Simulation summary

PBEsol gives VNb2CN2 [P3m1] a volume of the unit cell (6 atoms) of 60.07 Å³.
PET-OMat-S (machine-learned potential) gives CoCuAgPt [Pmmm, orthorhombic] a volume of the unit cell (4 atoms) of 56.80 Å³ and a volume per atom of 14.20 Å³.
r2SCAN predicts that Al6NiCu5 [Cmmm, orthorhombic] has a volume of the unit cell of 303.5 Å³, a number of atoms in the cell of 24 and a volume per atom of 12.65 Å³.
r2SCAN predicts that CuPb4RbTe5 [I-4, tetragonal] has a volume of the unit cell (Z = 2) of 759.0 Å³.
HSE06 predicts that InZn2AgO4 [I-42m, tetragonal] has a volume of the unit cell of 222.3 Å³ and a number of formula units Z of 2.
PET-OMat-S (machine-learned potential) predicts that B3 magnesium sulfide has a volume of the unit cell (Z = 4) of 184.8 Å³ and a volume per atom of 23.10 Å³.
SevenNet-0 (machine-learned potential) predicts that In5Al3O12 [Imm2, orthorhombic] has a volume of the unit cell of 485.3 Å³, a number of atoms in the cell of 40 and a volume per atom of 12.13 Å³.
r2SCAN gives Ga3Al4As6Sb [Imm2] a volume of the unit cell (Z = 2) of 663.3 Å³ and a volume per atom of 23.69 Å³.
PBEsol predicts that FrRbK2Br3Cl [Pm] has a volume of the unit cell of 308.4 Å³, a number of formula units Z of 1 and a volume per atom of 38.55 Å³.
PBE gives TaSi3C4 [P3m1, trigonal] a volume of the unit cell of 182.9 Å³ and a number of formula units Z of 2.
r2SCAN predicts that GaB2N2P [I-4m2] has a volume of the unit cell (Z = 2) of 115.7 Å³ and a volume per atom of 9.642 Å³.
HSE06+D3 predicts that MoHfO5 [P2_1/c, monoclinic] has a volume of the unit cell (Z = 4) of 335.4 Å³ and a volume per atom of 11.98 Å³.